Simulation summary

At the DFT-PBEsol level, hexagonal ZnTi2VN2 (space group P63/mmc, #194) shows a smallest principal value of the phonon-limited resistivity tensor at room temperature of 79.04 μΩ·cm, a ratio of the resistivity along the least conductive direction to that along the most conductive of 1.01, a ρ_ph(77 K) from Ziman's resistivity formula of 10.11 μΩ·cm, a phonon-limited TCR at room temperature of 0.401 % per K, a τ_Drude(300 K) of 5.8 fs and a ħω_p (PBEsol) of 3.25 eV. At the DFT-r2SCAN level, trigonal Y2ZrN3 (space group P-3m1, #164) shows a smallest principal value of the phonon-limited resistivity tensor at room temperature of 17.89 μΩ·cm.